| crystal | space group | functional | result |
|---|---|---|---|
| Rb2AgVS4 | Fddd, no. 70 | vdW-DF3-opt2 | cell volume 1727 Å³; number of formula units Z 8 |
| Cr2Al3 | P4132 | r²SCAN+rVV10 | cell volume 268.8 Å³; number of formula units Z 4 |
| ZrTa2GaC2 | P63mc, no. 186 | r²SCAN | cell volume 167.4 Å³; number of atoms in the cell 12 |
| MoNbCN | Pmm2, no. 25 | SCAN | cell volume 85.62 Å³; number of formula units Z 2 |
| Cr2AlNbSe6 | R3, no. 146 | PBEsol | cell volume (hexagonal axes, Z = 3) 587.9 Å³; volume per atom 19.60 Å³ |
| stannite Cu2HgSnSe4 | I-42m | PBEsol | cell volume (Z = 2) 388.1 Å³ |
| TaWB2 | Pmc21, no. 26 | r²SCAN | cell volume (8 atoms) 86.08 Å³ |
| Ru2AlSi2 | P-3m1, no. 164 | HSE06 | cell volume 70.60 Å³; number of formula units Z 1 |
| TiWN2 | P3m1, no. 156 | LDA | cell volume (12 atoms) 115.5 Å³; volume per atom 9.629 Å³ |
| Zr3AsTe3 | P63/m, no. 176 | PBEsol | cell volume 389.8 Å³; number of formula units Z 2 |
| SnGeSi4 | I-4m2, no. 119 | PBEsol | cell volume (12 atoms) 270.8 Å³ |
| CdZn2S3 | Cmc21, no. 36 | r²SCAN | cell volume 513.3 Å³; number of formula units Z 4 |
| CaPbCdO2Cl2 | Cm | PBEsol | cell volume (Z = 2) 284.3 Å³ |
| Mo5Rh6Pd | Immm | r²SCAN | cell volume (24 atoms) 346.8 Å³ |
| AgHg2BSe4 | I-4, no. 82 | r²SCAN+rVV10 | cell volume 379.7 Å³; number of formula units Z 2; volume per atom 23.73 Å³ |
| TiTcOsSb | P4/nmm, no. 129 | r²SCAN+rVV10 | cell volume (Z = 2) 123.4 Å³ |
| Cd2SnPbP3As | P1, no. 1 | r²SCAN | cell volume (8 atoms) 215.8 Å³ |
| rock-salt cesium chloride | - | PET-OMAD-S (machine-learned potential) | cell volume 327.0 Å³; number of formula units Z 4 |
| SnSi5Ge6 | Cm, no. 8 | PBEsol | cell volume 539.4 Å³; number of formula units Z 2 |
| MgSc2HfO6 | R-3, no. 148 | PBEsol | cell volume (hexagonal axes, 30 atoms) 359.1 Å³ |
| BaPdSn2 | Cmcm, no. 63 | r²SCAN | cell volume (16 atoms) 449.3 Å³; volume per atom 28.08 Å³ |
| Zn3CdSn2O6 | P4mm, no. 99 | r²SCAN+rVV10 | cell volume 181.1 Å³; number of atoms in the cell 12; volume per atom 15.09 Å³ |
| AuGaSe2 | I-42d, no. 122 | vdW-DF3-opt2 | cell volume 397.6 Å³; number of atoms in the cell 16 |
| BaSrFe2Rh2P4 | C222 | MACE-MPA-0 (machine-learned potential) | cell volume 369.7 Å³; number of atoms in the cell 20 |
| C4H11NO2 | P21/c | HSE06+D3(BJ) | cell volume (Z = 4) 541.0 Å³ |
| CsAu3Sn4 | P-3m1, no. 164 | r²SCAN | cell volume 228.6 Å³; number of atoms in the cell 8; volume per atom 28.58 Å³ |
| Ba3SrCa4Sb4 | Amm2, no. 38 | HSE06 | cell volume (24 atoms) 892.8 Å³; volume per atom 37.20 Å³ |
| Sc2HfIn3 | P4/mmm | vdW-DF3-opt1 | cell volume 127.5 Å³; number of formula units Z 1; volume per atom 21.26 Å³ |
| potassium hexafluoroantimonate | Fm-3m, no. 225 | PET-MAD-S 1.6+D3(BJ) (machine-learned potential) | cell volume 723.1 Å³; number of atoms in the cell 32 |
| LiBSiS4 | I-4, no. 82 | r²SCAN | cell volume (Z = 2) 256.0 Å³; volume per atom 18.29 Å³ |
| ordered Cd0.125Zn0.875O | Amm2, no. 38 | MACE-MPA-0 (machine-learned potential) | cell volume 413.1 Å³; number of atoms in the cell 32; volume per atom 12.91 Å³ |
| W3MoS4Se4 | Pm, no. 6 | GFN1-xTB (tight binding) | cell volume 216.0 Å³; number of atoms in the cell 12 |